Task: estimate the r2SCAN meta-GGA result for tetragonal CrMnFe (space group I4mm, tetragonal).
Answer: atomic volume 12.6 Å^3/atom

Q: What does r2SCAN meta-GGA give for TiRhSi (space group Pnma)?
A: The mean imaginary part of the interband dielectric function from 800 to 2500 nm is 30.

Task: estimate the r²SCAN shifted to the HSE06 gap result for monoclinic Li₃La₂CeS₆ (space group C2/m, monoclinic).
Answer: theoretical E_onset − Eg 0.22 eV, absorption threshold for vertical transitions at α = 10 μm⁻¹ 5.13 eV, linear absorption coefficient (direct transitions, 589 nm) 0.00 per μm and theoretical maximum power conversion efficiency of a 0.5 μm thick solar cell from direct absorption 4.9 %

Task: estimate the r2SCAN meta-GGA result for hexagonal Mg₃AgAl₃Ge₂ (space group P6̄2m, hexagonal).
Answer: electric field gradient Vzz at Mg -0.39 ×10²¹ V/m², η of the EFG at Mg 0.55, absolute value of the nuclear quadrupole coupling constant of magnesium 1.88 MHz, highest nuclear quadrupole resonance frequency of magnesium 0.535 MHz, electric field gradient Vzz at Al 0.63 ×10²¹ V/m² and η of the EFG at Al 0.83